DFT results

Crystal, Space group, Functional, Result
marcasite-type manganese diantimonide, Pnnm, GGA-PBE, cell volume (6 atoms) 133.2 Å³
hexagonal Ta4Mo3, P6/mmm, MS1, unit cell volume 120.5 Å³; number of atoms in the cell 7
hexagonal ScB2As3, P-6m2, PBE+D3(BJ), cell volume V (Z = 2) 195.6 Å³
palmierite-type strontium orthovanadate, -, r²SCAN+U, unit cell volume (hexagonal axes) 548.7 Å³; number of formula units Z 3
Ti6InSn, Pm-3, r²SCAN+rVV10, unit cell volume (Z = 1) 142.5 Å³
tetragonal Sc2Co5NiB2, P4/mbm, r²SCAN, cell volume (20 atoms) 218.0 Å³
triclinic Ag3Ga2AlSeS5, P1, GGA-PBEsol, cell volume V (Z = 2) 512.6 Å³; volume per atom 21.36 Å³
monoclinic Zn2AlSbN4, Pc, r²SCAN+rVV10, cell volume (Z = 2) 193.4 Å³; volume per atom 12.09 Å³
rock-salt MgS, Fm-3m, GGA-PBEsol, unit cell volume (8 atoms) 138.8 Å³; volume per atom 17.35 Å³
monoclinic CdSbO2Cl, P21/m, r²SCAN, unit-cell volume (Z = 2) 181.5 Å³
orthorhombic Ru4SiGe, Pmc21, GGA-PBEsol, volume of the unit cell 158.7 Å³; number of formula units Z 2
tetragonal PbCdSe2, P4/nmm, r²SCAN+rVV10, cell volume (Z = 2) 207.8 Å³